Simulation summary

Formula & Symmetry & Case & Method & Remark & Result \\
\hline
monoclinic copper(II) fluoride & - & - & r2SCAN & - & root mean square displacement (RMSD) of Cu along the crystallographic a axis at 298 K 0.093 angstrom; Cu rms displacement from equilibrium along b, ⟨u_b²⟩^(1/2), at 298 K 0.102 angstrom; r.m.s. amplitude of thermal vibration of Cu along the c-axis at T = 298 K 0.082 angstrom; root mean square displacement (RMSD) of F along the crystallographic a axis at 298 K 0.111 angstrom; F rms displacement from equilibrium along b, ⟨u_b²⟩^(1/2), at 298 K 0.125 angstrom; r.m.s. amplitude of thermal vibration of F along the c-axis at T = 298 K 0.107 angstrom \\
Ta4ZnB & P4/mcc & - & PBEsol & - & bulk modulus B 219 GPa \\
ZrTa$_2$C$_2$ & Immm & dilute solid solution of oxygen & r2SCAN & - & solution energy of O on the C site -3.35 eV; solution energy of O on the C site at saturation 2.44 eV; misfit volume of substitutional oxygen on the carbon sublattice -2.4 Å3 \\
Li$_2$ScSbSe$_4$ & P2/m & - & r2SCAN shifted to the HSE06 gap & - & long-wavelength refractive index 3.10; ion-clamped dielectric constant 9.62; 589 nm refractive index 3.83; optical birefringence (λ → ∞) 0.379; refractive-index anisotropy at 589 nm 1.025; direct optical absorption onset E$_{onset}$ at 1 μm⁻¹ 2.15 eV \\
SrZnMnF6 & P312 & - & r2SCAN+U and HSE06 & signs depend on the cell's orientation & d14 coefficient 0.4 pC/N; d22 coefficient -1.6 pC/N \\
cotunnite-type stannous chloride & Pnma & - & r2SCAN+rVV10 shifted to the HSE06 gap & - & refractive index n$_a$ at 589 nm 2.29; refractive index at 589 nm for light polarized along b 2.35; index of refraction along c at a wavelength of 589 nm 2.25 \\
BaAu$_2$S$_2$ & I4$_1$/amd & - & r2SCAN and r2SCAN+rVV10 & - & ion-clamped dielectric constant 5.95; vibrational part of the static dielectric constant 7.12; RI 2.44; optical birefringence 0.019; sub-gap reflectivity R 0.175; high-frequency polarizability α$_∞$ 19.6 Å³ per formula unit \\
SiGe$_3$ channel with an a-Si$_{0.7}$Al$_{0.3}$O$_{0.74}$N$_{0.74}$ dielectric & - & - & r2SCAN & a learned potential made the glass; this method failed its lab check & gate insulator density ρ$_{ins}$ 2.606 g/cc; insulator's high-frequency relative permittivity ε$_∞$ 2.988 \\
BiMnSbO$_6$ & P-31c & - & r2SCAN+U & - & magnetization M 0.0 Bohr magnetons per atom \\
Hf$_3$Si$_2$ & P4/mbm & substitutional Mg on the Hf site (4-fold site), 1 in 24 & r2SCAN & - & density of states N(E) averaged over approximately E$_F$ ± 0.4 eV 0.587 states/eV per atom \\
orthorhombic SnS(100) on cubic SiGe(110) & - & - & r2SCAN+rVV10 with HSE06 band edges & - & VBO (SnS − SiGe) -0.488 eV \\
KLaI$_4$ & P2/m & - & r2SCAN+rVV10 & - & main component V$_{zz}$ of the EFG tensor at K 1.23 ×10²¹ V/m²; K-site field-gradient asymmetry parameter 0.39; absolute value of eQV_zz/h at the potassium nucleus 1.79 MHz; maximum potassium nuclear quadrupole resonance (NQR) frequency 0.915 MHz; main component V$_{zz}$ of the EFG tensor at La -8.84 ×10²¹ V/m²; La-site field-gradient asymmetry parameter 0.52 \\
silver dicyanamide & Pnma & - & r2SCAN+rVV10 & - & electron effective mass for density of states calculations 2.5 m0; effective density of states in the conduction band at 300 K 1e+20 per cm³; energy separation to the next conduction band 0.00 eV; effective mass of a hole (m*$_h$) 2.7 m0; hole DOS mass m$_{dh}$ 4.5 m0; effective density of states in the valence band at 300 K 2.4e+20 per cm³ \\
SrYAlSe$_4$ & P2$_1$/m & - & r2SCAN+rVV10 & - & splitting of the top two valence bands 0.38 eV \\
NbCr$_2$P & Cmcm & - & r2SCAN & - & atomic volume 14 Å3/atom \\
Ru$_2$CoPt$_4$Cu & P4/mmm & -1% biaxial strain in the (001) plane & r2SCAN & doubtful & M$_{orb}$ for the most magnetic atomic species 0.077 μ_B; strain energy E$_s$ 2.515 meV/atom; half-trace of the in-plane stress tensor (compression negative) -2.795 GPa \\
Ca$_3$Mg$_7$Cu$_2$ & R-3m & - & r2SCAN & - & hyperbolic spectral bandwidth Δ(ħω) 0.00 eV; average interband contribution to Im(ε) in the 800–2500 nm range 35 \\
CsRb$_2$MoO$_5$ & I4/mcm & - & r2SCAN+U & - & bulk modulus B 25 GPa \\
Ti$_6$W$_5$Al & Immm & -1.5% uniaxial strain along [100] & PBEsol+DMFT & - & theoretical band gap 0.0 eV \\
AgMg2InTe4 & P-42m & - & r2SCAN & - & bulk modulus B 39 GPa \\
In2Se3-tet on PtTeS & - & - & r2SCAN+rVV10 & unreliable, as it has next to no gap & E$_b$ 14.16 meV/Å^2; interlayer spacing 3.312 angstrom; interfacial dipole -0.262 eV \\
CdV2O4 & Fd-3m & - & PBEsol+DMFT & not the ground state & largest paramagnetic-state d-shell local moment at long times 1.946 μ_B; highest instantaneous on-site magnetic moment of the d electrons 2.140 μ_B \\
NaC$_6$ & R-3m & spin-orbit: if heavy & linear response in r2SCAN & - & electron-phonon mass enhancement parameter λ 0.71 \\
P63mc CdS(11-20) on P63/mmc BN(0001) & - & - & r2SCAN+rVV10 & - & work of separation 0.25 J/m2; shortest distance across the interface 3.28 angstrom; interfacial dipole 0.28 eV \\